Formula  Space group  System  Method  Magnetic moment per atom [μ_B/atom]
MgTiTaN3  #12  -  r2SCAN  0.00
ZrPdPt2  #63  -  r2SCAN  0.00
K4InPu3O12  #139  -  r2SCAN  0.00
ZnAl2O4 spinel  Fd-3m  -  r2SCAN  0.00
CuCd2(PO4)2  #2  -  r2SCAN  0.00
TbIr2B2  #70  -  PBEsol+SOC  1.15
Mn6BGe2  #189  +1.5% uniaxial strain along [11-20]  r2SCAN  2.10
C16TeS2  P1  -  r2SCAN+rVV10  0.00
SrPd4Sn12  Im-3  -  r2SCAN+rVV10  0.00
TaCo2Ga  Fm-3m  -3.6% biaxial strain in the (001) plane  WC  0.34
L12 Mn3Sb(111)  -  6.5 Å film  HSE06  3.07
TlAlO3  #62  -  r2SCAN  0.00
ThAsTe  #129  -  r2SCAN+rVV10  0.00
Zr2SiSe  #194  -  r2SCAN  0.00
Zr2GeTe  #160  -  r2SCAN  0.00
Cr3V(PO4)6  #1  -  r2SCAN+U  0.15